Task: estimate the PBEsol result for Sn3Bi6SbAs2 [#12].
Answer: volume of the unit cell (Z = 2) 699.1 Å³

Q: What does r²SCAN give for BeThN2 [I-42d]?
A: The conventional cell volume is 192.2 Å³ and the number of formula units Z is 4.